First-principles data

According to r²SCAN+U, InTi2RuO5 (Pm) has a net magnetic moment μ of 0.00 μB/atom.

At the r²SCAN+rVV10 level, K2AuBr2Cl2 (Fmmm) shows a net magnetic moment μ of 0.00 μB/atom.

According to rev-vdW-DF2, MgAl2Te4 (R-3m) has a net magnetic moment μ of 0.00 μB/atom.

According to r2SCAN, Pd2VTe4 (C2/m) has a net magnetic moment μ of 0.00 μB/atom.

At the r²SCAN+rVV10 level, CuUBr6 (C2) shows a net magnetic moment μ of 0.12 μB/atom.

At the HSE06 level, SnNb2SbO7F (P21) shows a net magnetic moment μ of 0.00 μB/atom.

At the r2SCAN level, RhTi3V4S14 (P3) shows a net magnetic moment μ of 0.14 μB/atom.

At the mBEEF level, Y2CoNi4Si3 (P-4m2) (remark: doubtful) shows a net magnetic moment μ of 0.22 μB/atom.

According to r2SCAN, LiCu2GaS4 (I-4) (remark: the magnetic order is undecided) has a net magnetic moment μ of 0.11 μB/atom.

According to r2SCAN, RuPd2Pt2 (R-3m) has a net magnetic moment μ of 0.00 μB/atom.

According to r²SCAN+rVV10, CrSeS (R3m) has a net magnetic moment μ of 0.74 μB/atom.

According to r2SCAN, PaNiAg4 (Cmcm) has a net magnetic moment μ of 0.00 μB/atom.